Simulation summary

AlAuSrZn2 [Imm2] by r2SCAN -> field gradient Vzz (Sr) 3.19 ×10²¹ V/m², field gradient's asymmetry (Sr) 0.27, quadrupole coupling size (Sr) 23.5 MHz, highest NQR line (Sr) 3.89 MHz, field gradient Vzz (Al) -0.98 ×10²¹ V/m², field gradient's asymmetry (Al) 0.18
ZnGeN2 [I-42d] by r2SCAN -> elastic constant (C11) 271 GPa, elastic constant (C12) 140 GPa, elastic constant (C13) 151 GPa, elastic constant (C33) 265 GPa, elastic constant (C44) 150 GPa, elastic constant (C66) 141 GPa
In3MgNa4 [P-4m2] by r2SCAN -> states at the Fermi level per eV per atom of its element (In 5s) 0.032, states at the Fermi level per eV per atom of its element (In 5p) 0.58
GeNi2Ti5 [I4/mcm] by r2SCAN -> mean interband ε2 from 800 to 2500 nm 46
MnO8SbTi2 [Cmmm] by r2SCAN+U -> rms displacement at 298 K (Sb, a) 0.061 Å, rms displacement at 298 K (Sb, b) 0.055 Å, rms displacement at 298 K (Sb, c) 0.047 Å, rms displacement at 298 K (O, a) 0.081 Å, rms displacement at 298 K (O, b) 0.075 Å, rms displacement at 298 K (O, c) 0.066 Å
Sc2YGaN4 [C2/m], on the lattice of Sc2InGaN4 by HISS -> theoretical smallest direct gap 2.714 eV
Al2Se3 [Cc], at 600 K by r2SCAN+rVV10 -> cubic forces at classical thermal displacements percent of harmonic 24, four phonon percent of heat carrying phonons scattering 15, tunnelling percent of conductivity 5
O6P2Sr (001) surface [P2_1] by r2SCAN+rVV10 -> surface energy 0.56 J/m²
Ba2LaPt [Amm2] by r2SCAN+rVV10 -> net spin moment (with spin-orbit coupling) 0.14 μB per formula unit
AlIn3O6 [P-6m2], +1.6% uniaxial strain along [11-20] by GW (G0W0@HSE06) -> theoretical band gap 3.30 eV
Ge4Rh6Sc [P-6m2] by r2SCAN -> permittivity at 633 nm (ε1) 1.0, permittivity at 633 nm (ε2) 22
Ba3Cl2O5Tm2 [I4/mmm] by r2SCAN -> nearest neighbours (Tm–O) 2.08 Å, nearest neighbours (Ba–O) 2.73 Å, nearest neighbours (Tm–Cl) 2.98 Å
NbZr2 [P6/mmm] by HSE06 -> density of states within about 0.2 eV of the Fermi level 0.911 states/eV per atom, mean Fermi velocity 4.145 10⁵ m/s
B2Ru5SiV2 [P4/mbm] by r2SCAN+SOC -> spin magnetisation 0.09 T
NbO5Ta [Pm], +2.4% biaxial strain in the (001) plane, other dimensions held by HSE06 -> theoretical band gap 2.76 eV
AlBe3Ta2 [P6_3/mmc] by r2SCAN -> resistivity times mean free path along worst axis 22.0 ×10⁻¹⁶ Ω m²